Computed values

At the r2SCAN+rVV10 level, KGdHgS₃ in Cmcm, no. 63 shows a me* along a of 0.31 m0, a c-axis electron effective mass of 0.32 m0 and an electron effective mass me* along the b direction of 0.53 m0. At the r2SCAN+U level, MnVAsO₆ in P-31c, no. 163 shows a me* (∥ ab) of 0.78 m0 and a c-axis electron effective mass of 6.8 m0. According to r2SCAN+U+rVV10, TlCaMnBr₅ in C2/c, no. 15 has an electron effective mass along an axis tilted 9 degrees from [101] of 0.91 m0, an electron effective mass along an axis tilted 14 degrees from [10−1] of 1.5 m0 and an electron effective mass me* along the b direction of 4.1 m0. At the r2SCAN+rVV10 level, Cs₄H₂BrF in Imma, no. 74 shows a me* along a of 0.59 m0, an electron effective mass me* along the b direction of 0.81 m0 and a c-axis electron effective mass of 1.7 m0. At the r2SCAN+rVV10 level, Cd₄TeSe₃ in R3m, no. 160 shows a me* (∥ ab) of 0.096 m0 and a c-axis electron effective mass of 0.10 m0. According to r2SCAN+rVV10, Sr2CaP4 in Fdd2 has a c-axis electron effective mass of 0.37 m0, an electron effective mass me* along the b direction of 0.43 m0 and a me* along a of 3.3 m0. According to r2SCAN+rVV10, C₂₈H₃₀MnN₄O₈ in P-1, no. 2 has an electron effective mass me* at 2° from a of 1.3 m0 and an effective electron mass along a direction 17° from [010] of 12 m0. At the r2SCAN+rVV10 level, C₆H₇BrO₃ in P2₁2₁2₁, no. 19 shows a c-axis electron effective mass of 1.6 m0, an electron effective mass me* along the b direction of 2.4 m0 and a me* along a of 8.0 m0. According to r2SCAN+U, La₂Ni₂O₅ in C2/c, no. 15 has an electron effective mass me* at 3° from a of 1.6 m0, an electron effective mass me* along the b direction of 1.8 m0 and an electron mass 3° off the ab-plane normal of 11 m0. According to r2SCAN meta-GGA, In6WO12 in R-3 has a me* (∥ ab) of 0.28 m0 and a c-axis electron effective mass of 0.28 m0. According to r2SCAN meta-GGA, gamma-CuMoO4 in P-1 has an electron mass 40° off the ab-plane normal of 2.2 m0 and an electron effective mass me* at 26° from a of 9.6 m0. According to r2SCAN meta-GGA, Nb₁₂MoO₃₃ in P1, no. 1 has a me* along a of 0.43 m0, an electron mass 12° off the c-axis of 1.8 m0 and an electron effective mass at 10° from the normal to the ac plane of 3.1 m0. At the r2SCAN+U level, Ba₃Fe₂O₈ in C2/m, no. 12 shows an electron mass 2° off the c-axis of 1.1 m0, an electron effective mass me* along the b direction of 1.3 m0 and a conduction-band effective mass 2° off the bc-plane normal of 6.0 m0. At the r2SCAN+U+rVV10 level, Na₂Ni(C₅O₅)₂·6H₂O in P-1, no. 2 shows an electron effective mass along an axis tilted 13 degrees from [01−1] of 20 m0 and an electron effective mass along an axis tilted 6 degrees from [011] of 32 m0. At the r2SCAN+U level, vanadium(IV) oxide(M1) shows an electron effective mass me* along the b direction of 0.78 m0, an electron effective mass me* at 2° from a of 1.2 m0 and an electron mass 2° off the ab-plane normal of 2.2 m0. At the r2SCAN meta-GGA level, Ba₂PuO₅ in C2/c, no. 15 shows a c-axis electron effective mass of 2.8 m0. According to r2SCAN meta-GGA, NaEuP4O12 in P21/c has a conduction-band effective mass 27° off the bc-plane normal of 40 m0. According to r2SCAN meta-GGA, Rb6Pd2O5 in Cm has an electron effective mass along an axis tilted 5 degrees from [101] of 2.4 m0, an electron effective mass along an axis tilted 4 degrees from [10−1] of 4.3 m0 and an electron effective mass me* along the b direction of 30 m0. According to r2SCAN+rVV10, NaLuSe₂ in R-3m, no. 166 has a me* (∥ ab) of 0.42 m0 and a c-axis electron effective mass of 0.70 m0. According to r2SCAN meta-GGA, Rb₃K₂OsO₆ in C2/m, no. 12 has an electron effective mass along an axis tilted 2 degrees from [101] of 1.5 m0, an electron effective mass me* along the b direction of 6.3 m0 and an electron effective mass along an axis tilted 2 degrees from [10−1] of 9.0 m0. According to r2SCAN+U, Ta₃V(PO₄)₆ in P1, no. 1 has an electron effective mass along [10−1] of 27 m0. At the r2SCAN+rVV10 level, CdInBr₃ in Pnma, no. 62 shows a me* along a of 0.51 m0, an electron effective mass me* along the b direction of 0.53 m0 and a c-axis electron effective mass of 19 m0. According to r2SCAN+rVV10, Pb₂Pt₃O₈ in C2/m, no. 12 has an electron effective mass me* along the b direction of 0.85 m0, an electron effective mass me* at 7° from a of 1.2 m0 and an electron mass 7° off the ab-plane normal of 2.1 m0. At the r2SCAN+rVV10 level, C12H16N2NiO8 in P-1 shows an electron mass 17° off the ab-plane normal of 6.7 m0, an electron effective mass me* at 20° from a of 18 m0 and an effective electron mass along a direction 13° from [010] of 28 m0. According to r2SCAN+rVV10, C17H14ClFN2O in P-1 has an electron mass 19° off the ab-plane normal of 22 m0 and an electron effective mass along an axis tilted 13 degrees from [110] of 49 m0. According to r2SCAN+rVV10, NaAgSnCl₆ in P-31c, no. 163 has a me* (∥ ab) of 0.62 m0 and a c-axis electron effective mass of 0.52 m0. According to r2SCAN+rVV10, TlH4Cl in C2/m has an electron effective mass me* along the b direction of 0.53 m0, an electron mass 3° off the c-axis of 0.62 m0 and a conduction-band effective mass 3° off the bc-plane normal of 0.82 m0. At the r2SCAN meta-GGA level, Li₇CoN₄ in P4₂/nmc, no. 137 shows a me* (∥ ab) of 1.3 m0 and a c-axis electron effective mass of 11 m0. At the r2SCAN+rVV10 level, C₇H₁₀N₂ in P2₁/c, no. 14 shows an electron effective mass me* along the b direction of 2.3 m0, an electron effective mass along an axis tilted 28 degrees from [101] of 5.2 m0 and an electron effective mass along an axis tilted 5 degrees from [10−1] of 6.8 m0. At the r2SCAN meta-GGA level, caesium tetrafluorobromate (CsBrF₄) in Immm, no. 71 shows a c-axis electron effective mass of 4.8 m0, a me* along a of 6.2 m0 and an electron effective mass me* along the b direction of 8.0 m0. According to r2SCAN+rVV10, C₁₂H₁₆N₂O₂S in P-1, no. 2 has a conduction-band effective mass 23° off the bc-plane normal of 3.0 m0, an effective electron mass along a direction 8° from [010] of 6.5 m0 and an electron mass 5° off the ab-plane normal of 24 m0. At the r2SCAN+rVV10 level, C₁₈H₂₂N₂O₁₀ in P-1, no. 2 shows an effective electron mass along a direction 18° from [010] of 14 m0.